DFT results

With a learned potential (on structures that it relaxed and DFT didn't), we obtain for orthorhombic sulfurous anhydride (No. 41) (ion: H, by: interstitial, charge: 1, directions: 3) a migration barrier for interstitial H⁺ in all three directions, by a learned potential of 0.45 eV.